A Mn(Ba) center in monoclinic Ba3P2Se8 (P2_1/c) (Wyckoff 4e, x = 0.42, y = 0.52, z = 0.33) was studied in r2SCAN+rVV10 with HSE06 band edges, where its (0/−) defect level above the top of the valence band equals 2.00 eV and its (0/−) defect level below the bottom of the conduction band equals 0.03 eV.
Within r2SCAN with HSE06 band edges, a Va(Mg) center in orthorhombic Mg2GeO4 (Pnma) (Wyckoff site 4a, x = 0, y = 0, z = 0) is found to have a (−/2−) defect level above the top of the valence band of 2.63 eV and a (−/2−) defect level below the bottom of the conduction band of 2.85 eV.
Within DD-RSH-CAM, a N(Se) center in monoclinic Cu3In2GaSe6 (C2) (Wyckoff position 4c at (0.23, 0.13, -0.0)) is found to have a (0/−) defect level above the top of the valence band of 0.04 eV and a (0/−) defect level below the bottom of the conduction band of 1.34 eV.
A Ta(i) center in wolframite InTaO4 was studied in r2SCAN with HSE06 band edges (remark: further charges may be stable), where its (5+/3+) defect level above the top of the valence band equals 3.11 eV, its (5+/3+) defect level below the bottom of the conduction band equals 2.19 eV, its (3+/2+) defect level above the top of the valence band equals 3.94 eV, its (3+/2+) defect level below the bottom of the conduction band equals 1.35 eV, its (2+/+) defect level above the top of the valence band equals 4.00 eV and its (2+/+) defect level below the bottom of the conduction band equals 1.30 eV.
Within DD-RSH-CAM, F on Te's site in La2O2Te (I4/mmm) is found to have a (+/0) defect level above the top of the valence band of 2.56 eV and a (+/0) defect level below the bottom of the conduction band of 0.50 eV.
A Hg(Ag) center in tetragonal AgHg2AlTe4 (I-42m) was studied in DFT-HSE06, where its (+/0) defect level above the top of the valence band equals 0.97 eV and its (+/0) defect level below the bottom of the conduction band equals 0.00 eV.
A Zr(Sc) center in monoclinic Sr2ScSbO6 was studied in DD-RSH-CAM, where its (+/−) defect level above the top of the valence band equals 6.09 eV and its (+/−) defect level below the bottom of the conduction band equals 1.24 eV.
Within r2SCAN with HSE06 band edges, a Cu(Cd) center in orthorhombic Cu2CdGeS4 is found to have a (0/−) defect level above the top of the valence band of 0.09 eV and a (0/−) defect level below the bottom of the conduction band of 1.58 eV.
Within PBE0, the Hf(Al)–S(N) complex in AlN (remark: at or just beyond a band edge in HSE06) is found to have a (0/−) defect level above the top of the valence band of 6.02 eV and a (0/−) defect level below the bottom of the conduction band of 0.30 eV.
Within DFT-HSE06, C on N's site in BN (F-43m) is found to have a (+/0) defect level above the top of the valence band of 0.31 eV, a (+/0) defect level below the bottom of the conduction band of 5.48 eV, a (0/−) defect level above the top of the valence band of 1.00 eV and a (0/−) defect level below the bottom of the conduction band of 4.79 eV.
Within DFT-HSE06, a Te(Bi) center in hexagonal CaAgBi (P6_3mc) is found to have a (+/0) defect level above the top of the valence band of 0.13 eV and a (+/0) defect level below the bottom of the conduction band of 0.00 eV.
Within DD-RSH-CAM, P on Ga's site in chalcopyrite Ga2AsP (I-42d) is found to have a (−/2−) defect level above the top of the valence band of 2.03 eV and a (−/2−) defect level below the bottom of the conduction band of 0.10 eV.
Within r2SCAN with HSE06 band edges, S vacancy in Ca5SeS4 (C2/m) (site 4i at 0.4 0 0.1) (remark: further charges may be stable) is found to have a (2+/+) defect level above the top of the valence band of 1.55 eV, a (2+/+) defect level below the bottom of the conduction band of 1.68 eV, a (+/0) defect level above the top of the valence band of 2.65 eV and a (+/0) defect level below the bottom of the conduction band of 0.58 eV.
Hf on Zr's site next to interstitial F in monoclinic ZrO2 (P21/c) was studied in PBE0 (remark: Hf_Zr–F_i(+1) can rearrange into a lower defect; Hf_Zr–F_i can rearrange into a lower defect), where its (+/0) defect level above the top of the valence band equals 1.04 eV.
The F(O)–O(i) complex in A-type La2O3 was studied in DFT-HSE06 (remark: F_O–O_i(-1) has rearranged away from the named sites; the host may rearrange around F_O–O_i(-3)), where its (−/3−) defect level above the top of the valence band equals 5.07 eV and its (−/3−) defect level below the bottom of the conduction band equals 0.23 eV.
Within DFT-HSE06, S on Br's site in LaSbS2Br2 (P21/c) (site 4e at 0.42 0.12 0.37) is found to have a (+/−) defect level above the top of the valence band of 1.19 eV and a (+/−) defect level below the bottom of the conduction band of 1.80 eV.
S on O's site in cubic Sc2O3 (Ia-3) was studied in r2SCAN with HSE06 band edges (remark: further charges may be stable), where its (4+/2+) defect level above the top of the valence band equals 1.45 eV, its (4+/2+) defect level below the bottom of the conduction band equals 4.24 eV, its (2+/0) defect level above the top of the valence band equals 1.89 eV and its (2+/0) defect level below the bottom of the conduction band equals 3.80 eV.
A S(Cd) center in tetragonal ordered CdSe0.5S0.5 (P-4m2) was studied in r2SCAN+rVV10 with HSE06 band edges, where its (−/2−) defect level above the top of the valence band equals 1.61 eV and its (−/2−) defect level below the bottom of the conduction band equals 0.15 eV.
Within DD-RSH-CAM, a Sb(Ge) center in chalcopyrite-type ZnGeP2 is found to have a (+/0) defect level above the top of the valence band of 1.65 eV, a (+/0) defect level below the bottom of the conduction band of 0.26 eV, a (0/−) defect level above the top of the valence band of 1.80 eV and a (0/−) defect level below the bottom of the conduction band of 0.11 eV.
Within DFT-HSE06, a Va(Si) center in orthorhombic MgSiAsP (I2_12_12_1) (remark: further charges may be stable) is found to have a (2+/+) defect level above the top of the valence band of 0.70 eV, a (2+/+) defect level below the bottom of the conduction band of 1.19 eV, a (+/0) defect level above the top of the valence band of 0.72 eV, a (+/0) defect level below the bottom of the conduction band of 1.17 eV and a (0/2−) defect level above the top of the valence band of 1.84 eV.
Y on Hf's site next to Zr on Hf's site in HfO2 (Pca21) was studied in DFT-r2SCAN, where its (+/0) defect level above the top of the valence band equals -0.11 eV and its (0/−) defect level above the top of the valence band equals 0.00 eV.
A K(Ba) center in trigonal BaNbSbO6 (P-31c) was studied in r2SCAN with HSE06 band edges, where its (0/−) defect level above the top of the valence band equals 0.96 eV and its (0/−) defect level below the bottom of the conduction band equals 3.25 eV.
S vacancy in Hf3ZrS8 (R-3m) (site 18h at 0.17 0.83 0.09) was studied in DD-RSH-CAM (remark: further charges may be stable), where its (2+/+) defect level above the top of the valence band equals 1.86 eV, its (2+/+) defect level below the bottom of the conduction band equals 0.09 eV, its (+/0) defect level above the top of the valence band equals 1.92 eV and its (+/0) defect level below the bottom of the conduction band equals 0.02 eV.
A P(Si) center in LiGaSi2O6 clinopyroxene (C2/c) was studied in r2SCAN with HSE06 band edges (remark: The perfect crystal gains by a distortion that a defect or a carrier set off in another calculation, so it is probably unstable at 0 K, and these numbers are for the undistorted form), where its (+/0) defect level above the top of the valence band equals 5.47 eV and its (+/0) defect level below the bottom of the conduction band equals 1.05 eV.
Within DFT-HSE06, a Va(S) center in triclinic SrSbS2F (P-1) (Wyckoff position 2i (0.22, 0.96, 0.19)) (remark: further charges may be stable) is found to have a (2+/+) defect level above the top of the valence band of 1.45 eV, a (2+/+) defect level below the bottom of the conduction band of 0.61 eV, a (+/0) defect level above the top of the valence band of 1.46 eV and a (+/0) defect level below the bottom of the conduction band of 0.60 eV.
Within DD-RSH-CAM, a Va(S) center in cubic ordered Mg0.75Hg0.25S (P-43m) (remark: further charges may be stable) is found to have a (2+/0) defect level above the top of the valence band of 2.23 eV and a (2+/0) defect level below the bottom of the conduction band of 1.58 eV.
Within r2SCAN with HSE06 band edges, a Si(V) center in brannerite-type ZnV2O6 (C2/m) is found to have a (0/−) defect level above the top of the valence band of 1.28 eV and a (0/−) defect level below the bottom of the conduction band of 2.54 eV.
A W(i) center in hexagonal ordered W0.875Mo0.125Se2 (P-6m2) was studied in r2SCAN+rVV10 with HSE06 band edges, where its (−/2−) defect level above the top of the valence band equals 1.22 eV and its (−/2−) defect level below the bottom of the conduction band equals 0.26 eV.
An O(i) center in orthorhombic MgSn2O5 (Cmcm) was studied in r2SCAN with HSE06 band edges, where its (2+/+) defect level above the top of the valence band equals 0.78 eV, its (2+/+) defect level below the bottom of the conduction band equals 2.82 eV, its (+/0) defect level above the top of the valence band equals 1.09 eV, its (+/0) defect level below the bottom of the conduction band equals 2.51 eV, its (0/2−) defect level above the top of the valence band equals 2.95 eV and its (0/2−) defect level below the bottom of the conduction band equals 0.65 eV.
Within DFT-HSE06, F on S's site in Cu2GaBS4 (I-4) (remark: further charges may be stable) is found to have a (+/−) defect level above the top of the valence band of 1.36 eV and a (+/−) defect level below the bottom of the conduction band of 1.72 eV.
A La(Sr) center in monoclinic SrSeO3 (P2_1/m) was studied in r2SCAN with HSE06 band edges, where its (+/−) defect level above the top of the valence band equals 3.58 eV and its (+/−) defect level below the bottom of the conduction band equals 1.56 eV.
A Ga(i) center in tetragonal MgGa2O4 (P4_122) was studied in r2SCAN with HSE06 band edges, where its (+/0) defect level above the top of the valence band equals 4.71 eV and its (+/0) defect level below the bottom of the conduction band equals 0.04 eV.